Calculated properties

| compound | space group | functional | result | measured |
|---|---|---|---|---|
| ScYS$_{2}$ | R3m, #160 | r²SCAN | shear modulus 62.9 GPa; Young's modulus 156 GPa; Poisson ratio 0.24; density 4.18 g/cm³; hydrostatic bulk modulus 99.1 GPa; universal anisotropy index 0.16 | - |
| Bi$_{2}$SnPt$_{2}$Rh | P$\bar{3}$m1, #164 | r2SCAN+rVV10 | shear modulus 40 GPa; Young's modulus 108 GPa | - |
| A-site-ordered perovskite Cr$_{4}$Cu$_{3}$CeO$_{12}$ | - | r2SCAN+U | shear modulus 116 GPa; Young's modulus 297 GPa; Poisson ratio 0.28; density 6.23 g/cm³; hydrostatic bulk modulus 228 GPa; universal anisotropy index 0.03 | - |
| defect chalcopyrite Al$_{2}$ZnSe$_{4}$ | - | r²SCAN | shear modulus 27.6 GPa; Young's modulus 68.7 GPa; Poisson ratio 0.25; density 4.27 g/cm³; hydrostatic bulk modulus 44.8 GPa; universal anisotropy index 0.87 | density = 4.37 g/cm³ (chalcopyrite type), bulk modulus = 43.7 GPa (defect chalcopyrite, second-order Birch-Murnaghan fit, high-pressure X-ray diffraction) |
| FeMn$_{3}$Nb$_{2}$ | P6$_{3}$/mmc, #194 | r²SCAN | shear modulus 96.3 GPa; Young's modulus 235 GPa; Poisson ratio 0.22; density 8.11 g/cm³; hydrostatic bulk modulus 140 GPa; universal anisotropy index 0.02 | - |
| Zn$_{7}$Nb | Fm$\bar{3}$m, #225 | r²SCAN | shear modulus 35.2 GPa; Young's modulus 95.3 GPa; Poisson ratio 0.35; density 7.68 g/cm³; hydrostatic bulk modulus 107 GPa; universal anisotropy index 4.3 | - |
| La$_{4}$AsTe$_{3}$ | R$\bar{3}$m, #166 | r2SCAN+rVV10 | shear modulus 31.1 GPa; Young's modulus 80.1 GPa; Poisson ratio 0.29; density 6.45 g/cm³; hydrostatic bulk modulus 62.5 GPa; universal anisotropy index 2.8 | - |
| SnAg$_{2}$GeTe$_{4}$ | Fmm2, #42 | r2SCAN+rVV10 | shear modulus 12.6 GPa; Young's modulus 33.8 GPa; Poisson ratio 0.34; density 6.01 g/cm³; hydrostatic bulk modulus 32.8 GPa | - |
| Mg$_{2}$BaSb$_{2}$ | P$\bar{3}$m1, #164 | r²SCAN | shear modulus 27 GPa; Young's modulus 67 GPa | - |
| K3NdAs2S8 | C2/c | r2SCAN+rVV10 | shear modulus 10.6 GPa; Young's modulus 26.8 GPa; Poisson ratio 0.26; density 2.91 g/cm³; hydrostatic bulk modulus 17.6 GPa; universal anisotropy index 0.65 | - |
| GaIr$_{2}$YSi | P4/nmm, #129 | r²SCAN | shear modulus 54.2 GPa; Young's modulus 148 GPa; Poisson ratio 0.36; density 11.1 g/cm³; hydrostatic bulk modulus 178 GPa; universal anisotropy index 0.47 | - |
| La$_{4}$Ge$_{2}$Bi | I$\bar{4}$2d, #122 | r²SCAN | shear modulus 26 GPa; Young's modulus 66 GPa | - |